Calculated properties

When CaAg3O4 (Pm-3n) is calculated with r²SCAN, the bulk modulus is 136 GPa.

When Eu4CdSTe4 (R3m) is calculated with PET-OMat-S (machine-learned potential), the bulk modulus is 38 GPa.

We ran r²SCAN on Cu3In2GaSe6 (C2) and found that its bulk modulus is 64 GPa.

When Sb3O4F7 (P21/m) is calculated with r2SCAN+rVV10, the bulk modulus is 37 GPa.

When YTiF6 (P-1) is calculated with r2SCAN+U, the bulk modulus is 7 GPa.

When CaLa5Zn4 (P4/mmm) is calculated with r²SCAN, the bulk modulus is 36 GPa.

When Sr3Bi2S6 (R-3m) is calculated with MACE-MPA-0+D3(BJ) (machine-learned potential), the bulk modulus is 37 GPa.

We ran r²SCAN on VW4Si10 (I4/mmm) and found that its bulk modulus is 225 GPa.